First-principles data

compound, symmetry, system, functional, remark, result
Ba₅Pt₂O₉, #150, "K substituting for Ba, 2d site at (1/3, 2/3, 0.25)", r2SCAN with HSE06 band edges, further charges may be stable, unpaired electron number in the q = 0 state 1; unpaired electron number in the q = -1 state 0.00
ordered Mg₀.₂Zn₀.₈S, #156, "Mg vacancy, 1a site at (0, 0, 0)", r2SCAN with HSE06 band edges, -, unpaired electron number in the q = +2 state 0.00; unpaired electron number in the q = +1 state 1; unpaired electron number in the q = 0 state 0.00; unpaired electron number in the q = -1 state 1; unpaired electron number in the q = -2 state 0.00
Ag2GaAlS4, I-4, Mg on Ga's site, r2SCAN with HSE06 band edges, further charges may be stable, unpaired electron number in the q = 0 state 1; unpaired electron number in the q = -1 state 0.00
tetragonal BiOCl, P4/nmm, Pb on Bi's site, r2SCAN+rVV10 with HSE06 band edges, -, unpaired electron number in the q = +1 state 0.00; unpaired electron number in the q = 0 state 1; unpaired electron number in the q = -1 state 0.00
MgSnP2, I-42d, Al on Mg's site, r2SCAN with HSE06 band edges, -, unpaired electron number in the q = +1 state 0.00; unpaired electron number in the q = 0 state 1
BiScS₃, #11, Pb substituting for Bi, r2SCAN+rVV10 with HSE06 band edges, further charges may be stable, unpaired electron number in the q = 0 state 1; unpaired electron number in the q = -1 state 0.00
tetragonal perovskite SrSnO₃, -, Sn vacancy, r2SCAN with HSE06 band edges, -, unpaired electron number in the q = +3 state 1; unpaired electron number in the q = +2 state 0.00; unpaired electron number in the q = +1 state 1; unpaired electron number in the q = 0 state 0.00; unpaired electron number in the q = -1 state 1
Li4GeO4, Cmcm, interstitial Ge, r2SCAN with HSE06 band edges, -, unpaired electron number in the q = +4 state 0.00; unpaired electron number in the q = +3 state 1; unpaired electron number in the q = +2 state 0.00; unpaired electron number in the q = 0 state 0.00; unpaired electron number in the q = -1 state 1; unpaired electron number in the q = -2 state 0.00
ordered AgInSe₀.₅S₁.₅, #5, Se vacancy, r2SCAN+rVV10 with HSE06 band edges, further charges may be stable, unpaired electron number in the q = +2 state 0.00; unpaired electron number in the q = 0 state 0.00; unpaired electron number in the q = -1 state 1
Li₂SrGeS₄, #121, Sb substituting for Ge, r2SCAN with HSE06 band edges, -, unpaired electron number in the q = +1 state 0.00; unpaired electron number in the q = 0 state 1; unpaired electron number in the q = -1 state 0.00
CaAu₂O₄, #88, F substituting for O, r2SCAN with HSE06 band edges, further charges may be stable, unpaired electron number in the q = +1 state 0.00; unpaired electron number in the q = 0 state 1; unpaired electron number in the q = -1 state 0.00
ordered Hf₀.₅Zr₀.₅O₂, #65, Cu substituting for Hf, r2SCAN with HSE06 band edges, -, unpaired electron number in the q = 0 state 1; unpaired electron number in the q = -1 state 2; unpaired electron number in the q = -2 state 1; unpaired electron number in the q = -3 state 0.00
La₃InO₆, #36, O interstitial, r2SCAN with HSE06 band edges, -, unpaired electron number in the q = +2 state 0.00; unpaired electron number in the q = +1 state 1; unpaired electron number in the q = 0 state 0.00; unpaired electron number in the q = -2 state 0.00
beta-YF₃, -, Ti substituting for Y, r2SCAN with HSE06 band edges, further charges may be stable, unpaired electron number in the q = +1 state 0.00; unpaired electron number in the q = 0 state 1; unpaired electron number in the q = -1 state 2; unpaired electron number in the q = -3 state 2
YBiO₄, #13, Y vacancy, r2SCAN with HSE06 band edges, -, unpaired electron number in the q = +2 state 1; unpaired electron number in the q = +1 state 0.00; unpaired electron number in the q = -1 state 0.00; unpaired electron number in the q = -3 state 0.00
SrAgAsO₄, #63, Mo substituting for As, r2SCAN with HSE06 band edges, further charges may be stable, unpaired electron number in the q = +1 state 0.00; unpaired electron number in the q = 0 state 1
HfGe₂O₆, #15, O interstitial, r2SCAN with HSE06 band edges, further charges may be stable, unpaired electron number in the q = +2 state 2; unpaired electron number in the q = +1 state 1; unpaired electron number in the q = 0 state 0.00; unpaired electron number in the q = -2 state 0.00
β-In₂S₃, -, "S vacancy, 16h position, fractional coordinates 0, 0.01, 0.75", r2SCAN with HSE06 band edges, -, unpaired electron number in the q = +2 state 0.00; unpaired electron number in the q = +1 state 1; unpaired electron number in the q = 0 state 0.00
InGeSe, #166, Ge vacancy, r2SCAN+rVV10 with HSE06 band edges, -, unpaired electron number in the q = 0 state 0.00; unpaired electron number in the q = -1 state 1; unpaired electron number in the q = -2 state 0.00
SrCu2GeSe4, Ama2, Sb on Ge's site, r2SCAN with HSE06 band edges, -, unpaired electron number in the q = +1 state 0.00; unpaired electron number in the q = 0 state 1; unpaired electron number in the q = -1 state 0.00
double perovskite Ba₂CaTeO₆, -, Te vacancy, r2SCAN with HSE06 band edges, further charges may be stable, unpaired electron number in the q = -5 state 1; unpaired electron number in the q = -6 state 0.00
Ca2SiSe4, Pnma, "Co on Ca's site, site 4a at 0 0 0", r2SCAN+rVV10 with HSE06 band edges, -, unpaired electron number in the q = 0 state 3; unpaired electron number in the q = -1 state 2
Ba₂CaUO₆, #12, Ca-on-U antisite, r2SCAN with HSE06 band edges, -, unpaired electron number in the q = +1 state 1; unpaired electron number in the q = 0 state 4; unpaired electron number in the q = -1 state 1; unpaired electron number in the q = -2 state 0.00; unpaired electron number in the q = -3 state 1; unpaired electron number in the q = -4 state 0.00
HT-clinoenstatite MgSiO₃, -, Si vacancy, r2SCAN with HSE06 band edges, further charges may be stable, unpaired electron number in the q = +2 state 0.00; unpaired electron number in the q = +1 state 1; unpaired electron number in the q = 0 state 0.00; unpaired electron number in the q = -3 state 1; unpaired electron number in the q = -4 state 0.00
Ba₄TiSb₄, #137, Sb interstitial, r2SCAN+rVV10 with HSE06 band edges, further charges may be stable, unpaired electron number in the q = +3 state 0.00; unpaired electron number in the q = +2 state 1; unpaired electron number in the q = +1 state 0.00; unpaired electron number in the q = 0 state 1; unpaired electron number in the q = -1 state 0.00
HfS₃, #63, "P substituting for S, Wyckoff position 8g (0.2, 0.91, 0.25)", r2SCAN+rVV10 with HSE06 band edges, further charges may be stable, unpaired electron number in the q = +3 state 0.00; unpaired electron number in the q = +1 state 0.00; unpaired electron number in the q = 0 state 1; unpaired electron number in the q = -1 state 0.00
ordered BaZr₀.₅Ti₀.₅O₃, #225, H in an interstitial position, r2SCAN with HSE06 band edges, further charges may be stable, unpaired electron number in the q = +1 state 0.00; unpaired electron number in the q = 0 state 1
4H-SiC, -, "Mn substituting for C, 2a site at (0, 0, 0.19)", r2SCAN with HSE06 band edges, -, unpaired electron number in the q = +2 state 3; unpaired electron number in the q = +1 state 2; unpaired electron number in the q = 0 state 1; unpaired electron number in the q = -1 state 0.00
GaAl7N8, Cm, "O on N's site, site 4b at 0.15 0.25 0.17", r2SCAN with HSE06 band edges, -, unpaired electron number in the q = +1 state 0.00; unpaired electron number in the q = 0 state 1; unpaired electron number in the q = -1 state 0.00
Hf2Pd2AlSb, I-42d, Sb vacancy, r2SCAN with HSE06 band edges, -, unpaired electron number in the q = +1 state 0.00; unpaired electron number in the q = 0 state 1
As₂O₅, #92, "Si substituting for As, 4a site at (0.72, 0.72, 0)", r2SCAN with HSE06 band edges, further charges may be stable, unpaired electron number in the q = 0 state 1; unpaired electron number in the q = -1 state 0.00
AgZnPS₄, #33, Ag vacancy, r2SCAN with HSE06 band edges, further charges may be stable, unpaired electron number in the q = +1 state 0.00; unpaired electron number in the q = 0 state 1; unpaired electron number in the q = -1 state 0.00